TaCaSr2O6 (space group P21/c) by r²SCAN => plasma energy ħω_p 0.58 eV, √⟨v_F²⟩ 0.73 ×10⁵ m/s, ρ_0 × λ 112 ×10⁻¹⁶ Ω m², ω_p,min 0.51 eV, Drude plasma energy (maximum over directions) 0.64 eV, resistivity × MFP along the best axis 98.4 ×10⁻¹⁶ Ω m²